Ti5MgO10 (P21/m), (001) surface plane, 2 O termination above MgO / r²SCAN / outer atoms move out from slab middle (O) -0.09 Å
amorphous Co69Fe17Ta14 / r²SCAN (remark: a learned potential made the glass) / density 10.420 g/cm³ / mean coordination 12.685 / mean bond length 2.587 Å / formation energy 0.058 eV/atom
Ti2Pu2O5S2 (I4/mmm) / r²SCAN / nearest neighbours (Ti–O) 1.80 Å / nearest neighbours (Pu–O) 2.46 Å / nearest neighbours (Pu–S) 2.86 Å
AlMnF5 (Cmcm) / r²SCAN+U and HSE06 / strongest infrared line 619 cm-1 / strongest infrared line's intensity 458 km/mol / total infrared intensity 2268 km/mol / highest polar longitudinal frequency 759 cm-1
Sr2NdTaO6 (P21/c), (10-1) surface / r²SCAN / adsorption energy of CO on a metal or metalloid ion -0.38 eV
Mg2Y13 (P-1) / r²SCAN (remark: metallic, and in good metals electrons carry most of the heat) / bulk over shear modulus 1.73 / longitudinal sound speed 4.11 km/s / transverse sound speed 2.35 km/s / mean sound speed 2.61 km/s / Debye temperature 245 K / minimum lattice thermal conductivity 0.49 W/(m K)
TiCuAgZn (F-43m) / r²SCAN / states at the Fermi level per eV per atom of its element (Ti 3d) 1.22 / states at the Fermi level per eV per atom of its element (Cu 3d) 0.12 / states at the Fermi level per eV per atom of its element (Ag 4d) 0.061 / states at the Fermi level per eV per atom of its element (Zn 3d) 0.009
Ga2Cu3Pd4 (P-3m1), (10-10) surface plane, 10.9 Å slab / HSE06 / density of states within about 0.2 eV of the Fermi level 0.245 states/eV per atom
Ca3Sr5Si4 (Pm), mobile holes (h⁺) / HSE06+SOC / highest power factor over relaxation time (300 K) 8.9 ×10¹⁰ W/(m K² s) / highest power factor over relaxation time (600 K) 20 ×10¹⁰ W/(m K² s) / highest power factor over relaxation time (900 K) 27 ×10¹⁰ W/(m K² s)
CuAg3Li3F8 (C2/m) / r²SCAN / calculated band gap 1.23 eV
Zn2TbGdAs2O2 (P4mm) / r²SCAN shifted to the HSE06 gap (remark: 4f levels left out) / calculated onset above band gap 0.59 eV / onset of direct absorption at 10 per μm 2.74 eV / direct absorption at 589 nm 0.21 per μm / efficiency of an ideal solar cell 0.5 μm thick by direct absorption 13.3 %
Ga4Er2Ba6O15 (P2/c) / r²SCAN / electron density of states mass 0.48 m_e / effective density of conduction states at 300 K 8.4e+18 per cm³ / distance to the next conduction band 0.17 eV / hole mass 10 m_e / hole density of states mass 8.1 m_e / effective density of valence states at 300 K 5.8e+20 per cm³
elpasolite LaNaCs2F6 / r²SCAN / electrons per atom (filled shells, F 2p) 5.7 / band centre from the valence band top (filled shells, F 2p) -0.64 eV
NbTaN (P31m) / GGA-PBEsol / density of states within about 0.2 eV of the Fermi level 0.370 states/eV per atom / shear modulus (Hill average) 145.6 GPa / Young's modulus (Hill average) 374.1 GPa / elastic constant C11 472.7 GPa / elastic constant C12 180.5 GPa / elastic constant C13 208.6 GPa
Sn3InRh2 (Fmm2) / r²SCAN / density of states within about 0.2 eV of the Fermi level 0.427 states/eV per atom
MgGeSi2N4 (I-4) / PET-OMat-S (machine-learned potential) / volume 11.7 Å³ per atom
SrHOBr (P63mc) / LDA / volume 18.5 Å³ per atom
PtPd3Ba3 (C2/m) / r²SCAN / states at the Fermi level 0.37 per eV per atom
CuNa2Se2 (Cmc21) / r²SCAN / permittivity at 633 nm (ε1) 1.6 / permittivity at 633 nm (ε2) 2.9
RhZnLa2Se6 (P-1), spin polarization neglected / r²SCAN+rVV10 / density 6.72 g/cm³ / cohesive energy 4.65 eV/atom
Ti4Ge2CN (P-3m1) / r²SCAN (remark: metallic, and in good metals electrons carry most of the heat) / bulk over shear modulus 1.59 / longitudinal sound speed 7.46 km/s / transverse sound speed 4.37 km/s / mean sound speed 4.84 km/s / Debye temperature 613 K / minimum lattice thermal conductivity 1.6 W/(m K)
WO3 (Pnma) / DD-RSH-CAM with spin-orbit coupling / calculated band gap 3.47 eV; vs measured: WO3 (P21/c): band gap 2.8 eV (n-type)
MoW8Nb2 (C2/m) / r²SCAN / elastic constant (C11) 494 GPa / elastic constant (C12) 180 GPa / elastic constant (C13) 184 GPa / elastic constant (C22) 497 GPa / elastic constant (C23) 182 GPa / elastic constant (C33) 493 GPa
LiNb0.25Ta0.75O3 (R3c), random alloy / r²SCAN / mean nearest neighbour distances (Nb–O) 2.00 Å / mean nearest neighbour distances (Ta–O) 1.99 Å